GaOSc3 (Pm-3m); HISS; cell volume V: 81.06 Å³; number of atoms in the cell: 5; volume per atom: 16.21 Å³
GaSe8W4 (F-43m); DFT (PBE); unit cell volume (52 atoms): 1085 Å³
Sc4Se3Si (I4/mmm); DFT (r2SCAN); unit cell volume: 327.0 Å³; number of atoms in the cell: 16; volume per atom: 20.44 Å³
Al6In2S3Se3Te2 (P3m1); MACE-MPA-0+D3(BJ) (machine-learned potential); unit cell volume: 422.8 Å³; number of formula units Z: 1
Bi2Ir (P2_1/c); r2SCAN+rVV10; cell volume V: 296.3 Å³; number of atoms in the cell: 12
BInNP (Cm); PET-MAD-S 1.6 (machine-learned potential); conventional cell volume (Z = 4): 253.0 Å³; volume per atom: 15.81 Å³
CaCdMg2Se4 (Fmmm); MACE-MPA-0 (machine-learned potential); unit-cell volume: 743.4 Å³; number of formula units Z: 4; volume per atom: 23.23 Å³
Cd5MgS4Te2 (Cm); hybrid DFT (HSE06); unit-cell volume (Z = 2): 673.8 Å³; volume per atom: 28.08 Å³
LiNpO4 (Cmmm); r2SCAN+rVV10; unit cell volume (12 atoms): 142.3 Å³
N8Nb7Zr (C2/m); PET-OMAD-S (machine-learned potential); conventional cell volume (32 atoms): 341.5 Å³
Ga8RhY2 (P4/mmm); DFT (r2SCAN); conventional cell volume: 202.3 Å³; number of atoms in the cell: 11
Co2Cu5 (I4/mmm); MACE-MPA-0 (machine-learned potential); unit cell volume: 164.6 Å³; number of formula units Z: 2
In8S2Se3Te3 (P3m1); optB88-vdW; cell volume V: 526.0 Å³; number of formula units Z: 1; volume per atom: 32.88 Å³
Ba2IrPdAl4 (Amm2); DFT (r2SCAN); cell volume V (16 atoms): 389.8 Å³
AsGaSiTe (P3m1); rev-vdW-DF2; cell volume V: 105.7 Å³; number of atoms in the cell: 4
B6In2N5P3 (P3m1); GFN1-xTB (tight binding); cell volume (16 atoms): 171.9 Å³
AsCa2MgP (Cmc2_1); PET-OMAD-S (machine-learned potential); conventional cell volume: 478.2 Å³; number of formula units Z: 4
Ni2Ru2W (C2/m); PET-OMat-S (machine-learned potential); unit cell volume (10 atoms): 130.8 Å³
HgTe3Zn2 (Cc); hybrid DFT (HSE06); conventional cell volume (24 atoms): 742.3 Å³
GaInNi2O5 (C2/m); r2SCAN+U; volume of the unit cell: 395.3 Å³; number of formula units Z: 4
As2Ga5InP4 (P1); DFT (PBEsol); unit cell volume: 260.9 Å³; number of atoms in the cell: 12
SSeZr (P3m1); PBE+D3(BJ); volume of the conventional unit cell (3 atoms): 69.23 Å³
AlRu2Ti (P4/mmm); DFT (r2SCAN); unit-cell volume (Z = 1): 55.54 Å³; volume per atom: 13.89 Å³
AlF4In (P4/mbm); r2SCAN+rVV10; conventional cell volume: 160.9 Å³; number of formula units Z: 2